Calculations on Na8PaO6 in R-3 with r2SCAN+rVV10 yield a layer thickness between outermost nuclei of 4.73 Å, a layer strain when freed of 0.2 %, a layer spacing in the crystal of 8.96 Å and a shortest contact between layers of 4.64 Å. Calculations on Na2Hg3S4 in Pbca, no. 61 with DFT-r2SCAN (remark: has imaginary modes) yield a highest phonon frequency of 362 cm-1 and a highest longitudinal phonon frequency at gamma of 362 cm-1. Calculations on Ge5Te4Se in C2/m, no. 12 with r2SCAN+rVV10 yield a field gradient Vzz (Se) of -2.83 ×10²¹ V/m² and a field gradient's asymmetry (Se) of 0.60. With DFT-HSE06, we obtain for NiSi(101)/Si(111) interface with interstitial F (1.95×10¹⁴ per cm²) (remark: another sort of site lies lower; a lone dopant may differ; an idealized interface; the same calculation in r2SCAN failed its lab check) an electron barrier of 0.86 eV and a hole barrier of 0.30 eV.